According to r²SCAN shifted to the HSE06 gap, Na3Al(HPO4)(PO4)(OH) (C2/m) has an index of refraction for b-polarized light (589 nm) of 1.52, a principal index of refraction at λ = 589 nm with vibration direction 10° from c of 1.53 and a n (λ = 589 nm, E at 17° to a) of 1.55.
At the r²SCAN+rVV10 shifted to the HSE06 gap level, PdB2S4O16 (P-1) shows a n (λ = 589 nm, E at 35° to a) of 1.61, an index of refraction at 7° to the b-axis for a wavelength of 589 nm of 1.66 and a principal index of refraction at λ = 589 nm with vibration direction 32° from c of 1.69.
According to r²SCAN shifted to the HSE06 gap, ScIn(BO3)2 (R-3) has a n⊥c (λ = 589 nm) of 1.87 and a refractive index along the c axis at 589 nm of 1.79.
According to r²SCAN shifted to the HSE06 gap, BaMoON2 (C2221) has a refractive index n along [100] at λ = 589 nm of 2.93, an index of refraction for b-polarized light (589 nm) of 3.63 and a refractive index along the c axis at 589 nm of 3.10.
At the r²SCAN+rVV10 shifted to the HSE06 gap level, the potassium indium bromide K3InBr4 (I4/mmm) shows a n⊥c (λ = 589 nm) of 1.99 and a refractive index along the c axis at 589 nm of 1.86.
According to r²SCAN+rVV10 shifted to the HSE06 gap, MnSeS (R3m) has a n⊥c (λ = 589 nm) of 4.21 and a refractive index along the c axis at 589 nm of 3.64.
At the r²SCAN+U shifted to the HSE06 gap level, the lithium gadolinium iron oxide LiGd2FeO6 (R-3) shows a n⊥c (λ = 589 nm) of 2.76 and a refractive index along the c axis at 589 nm of 2.77.
According to r²SCAN+rVV10 shifted to the HSE06 gap, USeBr (P-1) has an index of refraction at 54° to the b-axis for a wavelength of 589 nm of 2.68, a principal index of refraction at λ = 589 nm with vibration direction 20° from c of 2.93 and an index of refraction at 36° to the b-axis for a wavelength of 589 nm of 3.02.
According to r²SCAN shifted to the HSE06 gap, Cu2ZnGeTeS3 (Cm) has an index of refraction for b-polarized light (589 nm) of 2.77, a n (λ = 589 nm, E at 6° to a) of 3.28 and a refractive index at 589 nm nearly normal to the ab plane of 3.53.
According to r²SCAN shifted to the HSE06 gap, Y6NbO12 (R-3) has a n⊥c (λ = 589 nm) of 2.89 and a refractive index along the c axis at 589 nm of 2.55.
At the r²SCAN+U shifted to the HSE06 gap level, BiMgCrO5 (P21/c) shows a n(589 nm) for E ⊥ bc of 2.23, a refractive index along the c axis at 589 nm of 2.73 and an index of refraction for b-polarized light (589 nm) of 3.02.
According to r²SCAN+rVV10 shifted to the HSE06 gap, the lithium uranium bromide LiUBr6 (C2/c) has a n(589 nm, E ⊥ ab) of 2.06, a refractive index n along [100] at λ = 589 nm of 2.08 and an index of refraction for b-polarized light (589 nm) of 2.08.